crystal, method, density of states within about 0.2 eV of the Fermi level [states/eV per atom], mean Fermi velocity [10⁵ m/s]
B19 WIr, optB88-vdW, 0.648, 5.691